1. CaAl$_2$Sb$_2$O$_7$ in R32, no. 155: strained cells' stresses (r2SCAN) longitudinal modulus C$_L$ as entered in AMSET 108 GPa
2. K$_2$HgSi$_4$O$_{10}$ in P$\bar{1}$, no. 2: r2SCAN oxygen 2p occupation number per atom 5.2, occupied O 2p band center relative to the valence band maximum -3.19 eV
3. KNaBeCl$_4$ in P2$_1$/m, no. 11: r2SCAN+rVV10 distance between the nearest beryllium and chlorine atoms 2.01 Å, distance between the nearest sodium and chlorine atoms 2.77 Å, distance between the nearest potassium and chlorine atoms 3.06 Å
4. KNaLiBr$_3$ in P2$_1$/m, no. 11: r2SCAN+rVV10 abs(C$_Q$) for Na 0.740 MHz, Na NQR frequency ν$_{NQR}$ (highest line) 0.386 MHz, main component V$_{zz}$ of the EFG tensor at Li 0.043 ×10²¹ V/m², EFG asymmetry parameter η at the Li site 0.97, abs(C$_Q$) for Li 0.041 MHz, Li NQR frequency ν$_{NQR}$ (highest line) 0.024 MHz
5. SrZr4(AsO4)6 in R-3, (10-14) surface, ending in O over Zr2O2, from the bulk band edges: HSE06 surface ionization potential 8.67 eV
6. Y$_2$Ir$_3$Ge in R$\bar{3}$m, no. 166: r2SCAN imaginary part of the interband dielectric function at 0.5 eV 65, imaginary part of the interband dielectric function at 0.75 eV 62, imaginary part of the interband dielectric function at 1 eV 41, imaginary part of the interband dielectric function at 1.25 eV 30, imaginary part of the interband dielectric function at 1.5 eV 26, imaginary part of the interband dielectric function at 2 eV 23
7. WCoNi$_2$ in Cmcm, no. 63: r2SCAN main component V$_{zz}$ of the EFG tensor at Ni -2.07 ×10²¹ V/m², EFG asymmetry parameter η at the Ni site 0.75, abs(C$_Q$) for Ni 8.10 MHz, Ni NQR frequency ν$_{NQR}$ (highest line) 4.42 MHz
8. CeIr$_2$Si in I4$_1$/amd, no. 141, (101) face, Ce termination above Ir, Si, Ir and Ce: r2SCAN Ce surface-atom displacement along the outward normal, referenced to the slab center -0.12 Å
9. BaSnS$_2$ in P2$_1$/c, no. 14, (010) face, BaS termination above Sn: r2SCAN+rVV10 surface formation energy 0.36 J m-2
10. SrZn$_3$ in Pnma, no. 62: r2SCAN main component V$_{zz}$ of the EFG tensor at Sr 1.44 ×10²¹ V/m², EFG asymmetry parameter η at the Sr site 0.84, abs(C$_Q$) for Sr 10.6 MHz, Sr NQR frequency ν$_{NQR}$ (highest line) 1.66 MHz
11. Mo$_7$TcGe$_8$Si$_8$ in I4mm, no. 107: r2SCAN heat of formation -0.27 eV/atom
12. Co3InB in Pm-3m: r2SCAN Fermi-level DOS projected onto Co 3d orbitals (per eV per Co atom) 0.58, Fermi-level DOS projected onto In 5s orbitals (per eV per In atom) 0.018, Fermi-level DOS projected onto In 5p orbitals (per eV per In atom) 0.068, Fermi-level DOS projected onto B 2p orbitals (per eV per B atom) 0.051
13. HfNb2In in P4/mmm: r2SCAN optical dielectric constant (real part, 633 nm) 0.59, imaginary dielectric function ε$_2$(633 nm) 24
14. BiIn$_2$GaS$_6$ in P2$_1$/m, no. 11: r2SCAN+rVV10 heat of formation -0.72 eV/atom
15. CaZr$_5$N$_6$ in C2/m, no. 12: PBEsol Debye temperature from elastic wave velocities 717.0 K
16. amorphous La$_2$O$_3$–ZrO$_2$ (69.5 mol% La$_2$O$_3$, 30.5 mol% ZrO$_2$): r2SCAN+rVV10 (remark: a learned potential made the glass; this method failed its lab check; its conductivities tend to be low) Allen–Feldman κ at 600 K 0.832 W/m-K
17. Pa2Fe3Co in Cmcm: r2SCAN shear modulus μ 44 GPa, E 118 GPa
18. Cs$_2$RbMn$_2$Cl$_7$ in I4/mmm, no. 139: r2SCAN+U+rVV10 electron mass m* in the basal (ab) plane 1.3 m₀, m$_e$*[001] 28 m₀
19. Na$_2$BeSiO$_4$ in P2$_1$/c, no. 14: r2SCAN theoretical E$_g$^dir 5.59 eV
20. Cu$_2$HgSnSe$_4$ in Pmn2$_1$, no. 31, CB electrons: r2SCAN + spin-orbit coupling (remark: The undoped crystal's own electrons and holes change the coefficient by 10 μV/K or more up to 10¹⁸ per cm³ at 300 K, up to 10¹⁹ at 600 K and up to 10¹⁹ at 900 K, and the second set's often at heavier doping and lower temperature too. Those values hang on the gap, and on giving electrons and holes the same relaxation time. r2SCAN can close a real gap) Seebeck coefficient at room temperature and a carrier concentration of 1e+18 cm⁻³ -82 uV/K, Seebeck coefficient at room temperature and a carrier concentration of 1e+19 cm⁻³ -67 uV/K, Seebeck coefficient at room temperature and a carrier concentration of 1e+20 cm⁻³ -28 uV/K
21. Ba$_5$Ga$_2$Bi$_5$ in C2/m, no. 12: r2SCAN+rVV10 density of states at the Fermi energy 0.43 per eV per atom
22. BaHfAs$_2$O$_8$ in C2/m, no. 12: r2SCAN+D3(BJ)-ATM min. optical phonon freq. at Γ (imag. as negative) 28.98 1/cm, average high-frequency dielectric constant 3.063, directionally averaged long-wavelength refractive index 1.750
23. Hg$_5$ZnS$_6$ in P3m1, no. 156, neutral mercury interstitial, supercell of 36 atoms: r2SCANh+SOC theoretical max. energy gap near E$_F$ 0.642 eV, theoretical highest occupied to lowest unoccupied eigenvalue gap 0.642 eV
24. I4/mmm In(101) on R-3 NaBiO3(0001): r2SCAN+rVV10 with HSE06 band edges (remark: this method failed a lab check: a barrier's change between two metals on one substrate) Schottky barrier height for electrons -0.35 eV, Schottky barrier height for holes 2.98 eV
25. Cs$_2$TlCd$_2$Br$_7$ in I4/mmm, no. 139: r2SCAN+rVV10 occupied Cd 4d band center relative to the valence band maximum -7.28 eV, bromine 4p occupation number per atom 5.6, occupied Br 4p band center relative to the valence band maximum -1.24 eV
26. Fe$_3$Cr$_2$V(PO$_4$)$_6$ in P1, no. 1: r2SCAN+U magnetic moment 0.08 Bohr magnetons per atom
27. HgGaAlSe$_4$ in I$\bar{4}$, no. 82: r2SCAN+rVV10 effective mass of electrons 0.17 m₀
28. Zn4O3S in I-42m: HISS HISS-predicted energy gap 3.12 eV, theoretical difference between the lowest direct and fundamental band gaps (E$_{dir}$ − E$_g$) in HISS 0.00 eV
29. ScRuSbO$_6$ in P4$_2$nm, no. 102: r2SCAN heat of formation -2.06 eV/atom
30. tetragonal Ruddlesden–Popper Ca$_3$Mn$_2$O$_7$: HSE06 ε$_∞$ 5.50, optical refractive index 2.34, birefringence δ 0.047, normal-incidence reflectivity from ε$_∞$ 0.162, clamped-ion polarisability 19.0 Å³ per formula unit
31. Ba$_3$VO$_5$ in I4/mcm, no. 140: HSE06 ε$_∞$ 3.81, optical refractive index 1.95, birefringence δ 0.006, normal-incidence reflectivity from ε$_∞$ 0.104, clamped-ion polarisability 18.1 Å³ per formula unit
32. YCu$_2$F$_6$ in C2/m, no. 12: r2SCAN+U yttrium 4d occupation number per atom 0.9, normalized first moment of the occupied Y 4d projected density of states about E$_F$ -6.76 eV, copper 3d occupation number per atom 9.5, normalized first moment of the occupied Cu 3d projected density of states about E$_F$ -3.00 eV, fluorine 2p occupation number per atom 5.7, normalized first moment of the occupied F 2p projected density of states about E$_F$ -6.02 eV